Ti2VO5(OH) (P21/c)
functional: r2SCAN+U shifted to the HSE06 gap
refractive index at 589 nm (at 31° from a): 2.35
refractive index at 589 nm (along b): 2.37
refractive index at 589 nm (at 28° from c): 2.51

P63/mmc LiO(11-20) with a F-43m ZnS(110) overlayer
functional: r2SCAN+rVV10 with HSE06 band edges
valence offset (film less substrate): 0.606 eV
conduction offset (film less substrate): -0.352 eV

SrPdPt2O6 (Cmmm)
functional: DFT (PBEsol)
shear modulus (Hill average): 58.09 GPa
Young's modulus (Hill average): 158.4 GPa
Poisson's ratio (Hill average): 0.363
longitudinal speed of sound in a polycrystal: 5.395 km/s
transverse speed of sound in a polycrystal: 2.501 km/s
elastic Debye temperature: 364.7 K

BaNiSi3 (Cmcm, orthorhombic)
functional: DFT (r2SCAN)
quadrupole coupling size (Ni): 3.35 MHz
highest NQR line (Ni): 1.87 MHz

In2CS (I-42d), +3% uniaxial strain along [110]
functional: hybrid DFT (HSE06)
volume: 20.8 Å³ per atom

Sr3Rh2O6 (R-3c)
functional: DFT (r2SCAN)
elastic constant (C11): 209 GPa
elastic constant (C12): 79.0 GPa
elastic constant (C13): 74.5 GPa
elastic constant (C33): 269 GPa
elastic constant (C44): 53.8 GPa
elastic constant (C14): 13.5 GPa

PtSnS4 (P2/m, monoclinic)
functional: HSE06 with spin–orbit coupling
undoped Seebeck coefficient (best conducting, 900 K): 232 μV/K
undoped Seebeck coefficient (second, 900 K): -277 μV/K
undoped Seebeck coefficient (third, 900 K): -731 μV/K

YNi2GeSb (I4mm)
functional: DFT (PBEsol)
lowest optical phonon at the zone centre (negative if imaginary): 32.01 cm⁻¹